Calculated properties

Q: What does PET-OMat-S (machine-learned potential) give for I₄NaRb₃ (No. 65)?
A: The volume of the conventional unit cell is 768.8 Å³ and the number of formula units Z is 2.

Task: estimate the DFT-PBEsol result for Cd₂HgMgSe₄ (No. 8).
Answer: unit cell volume 444.8 Å³ and number of formula units Z 2

Task: estimate the DFT-r2SCAN result for Li₃Te₂ (No. 5).
Answer: cell volume V 3914 Å³ and number of formula units Z 32

Q: What does vdW-DF2 give for GaNiO₆Sn₂ (No. 146)?
A: The unit cell volume (hexagonal axes) is 376.5 Å³, the number of atoms in the cell is 30 and the volume per atom is 12.55 Å³.